Computed values

α-quartz silica (P3_121) by non-SCC DFTB (tight binding) → unit-cell volume (9 atoms) 110.7 Å³
Al3BPAsSb2 (Amm2) by PET-OMAD-S (machine-learned potential) → unit-cell volume 358.5 Å³, number of formula units Z 2
RbVCl6 (C2/m) by PET-OMat-S (machine-learned potential) (remark: doubtful: it relaxed to a cell whose proportions differ from the given one's by over 8%) → unit-cell volume 515.4 Å³, number of formula units Z 2, volume per atom 32.21 Å³
CuCdBe2AlTe5 (P1) by r2SCAN+rVV10 → unit-cell volume 263.5 Å³, number of formula units Z 1
Cs2MnF5 (P4/mmm) by r2SCAN+U+rVV10 → unit-cell volume (8 atoms) 167.9 Å³
LiMgVO4 (Cmcm) by r2SCAN+rVV10 → unit-cell volume 296.5 Å³, number of atoms in the cell 28
MgCdZnSe3 (Cm) by r2SCAN meta-GGA → unit-cell volume 310.1 Å³, number of formula units Z 2, volume per atom 25.84 Å³
PdAg2 (C2/m) by MACE-MPA-0 (machine-learned potential) → unit-cell volume (12 atoms) 203.6 Å³, volume per atom 16.97 Å³
CoCu2Al3 (P-3m1) by r2SCAN meta-GGA → unit-cell volume (Z = 1) 73.66 Å³
KYCrO3 (Imm2) by DFT (PBEsol) (remark: not the ground state) → unit-cell volume 157.9 Å³, number of formula units Z 2, volume per atom 13.16 Å³
P-copper tungsten sulfide by r2SCAN+rVV10 → unit-cell volume (7 atoms) 150.4 Å³
Cd3Y2O6 (R3m) by DFT (PBEsol) → unit-cell volume (hexagonal axes) 521.7 Å³, number of atoms in the cell 33